Simulation summary

formula & space group & functional & remark & E$_{form}$ [eV atom⁻¹] & expt. \\
\hline
potassium tribromide & C2/c & r2SCAN+rVV10 & - & -1.01 & - \\
Ho$_{5}$O$_{7}$Cl & R-3m & r2SCAN+D4 & - & -3.85 & - \\
BAlNP & Pmm2 & PET-MAD-S 1.6 (machine-learned potential) & doubtful: it relaxed to a cell whose proportions differ from the given one's by over 8% & -0.41 & - \\
potassium cuprate(III) & Cmcm & GGA-PBE & - & -1.02 & - \\
RbBSe$_{3}$ & P2$_{1}$/c & PET-MAD-S 1.6+D3(BJ) (machine-learned potential) & - & -0.69 & - \\
MgZnO2 & Pmmm & MACE-MPA-0 (machine-learned potential) & - & -2.13 & - \\
LiAl$_{3}$Ti$_{2}$O$_{9}$ & C2/m & r²SCAN & - & -3.16 & - \\
calcium titanate & R3c & GGA-PBEsol & - & -3.24 & CaTiO3 (perovskite, Pnma): formation enthalpy -1661 kJ/mol (298.15 K) \\
H$_{4}$P$_{3}$O$_{2}$Br$_{7}$ & P1 & r2SCAN+rVV10 & - & -0.57 & - \\
K$_{4}$MnPtS$_{4}$ & C2/c & r²SCAN & - & -1.17 & - \\
tetragonal bismuth oxide bromide & - & r2SCAN+rVV10 & - & -1.29 & formation enthalpy -297 kJ/mol \\
sodium hexabromoplatinate(IV) & P-31m & r2SCAN+rVV10 & - & -0.90 & Na2PtBr6 (phase not stated): formation enthalpy -221.8 kcal/mol (298 K) \\
ScW$_{2}$CoB$_{4}$ & Immm & GGA-PBE & - & -0.33 & - \\
Na2AgSb & Cmcm & r2SCAN+rVV10 & - & -0.42 & - \\
Tc$_{6}$Sn$_{2}$Sb$_{3}$As$_{9}$ & C2 & r2SCAN+rVV10 & - & -0.26 & - \\
CsLi$_{2}$CoH$_{6}$ & Cmmm & GGA-PBE & - & -0.33 & - \\